First-principles data

DFT (PBEsol) predicts that GaInSTe (No. 31) has a volume of the unit cell of 200.4 Å³ and a number of atoms in the cell of 8.

r2SCAN+rVV10 gives GaAgFr2Cl6 (No. 225) a unit-cell volume of 1080 Å³, a number of formula units Z of 4 and a volume per atom of 26.99 Å³.

AM05 predicts that Mg4TeS3 (No. 215) has a volume of the unit cell (8 atoms) of 201.9 Å³ and a volume per atom of 25.23 Å³.

DFT-LDA predicts that NiCoSi4 (No. 166) has a unit cell volume (hexagonal axes) of 222.7 Å³, a number of formula units Z of 3 and a volume per atom of 12.37 Å³.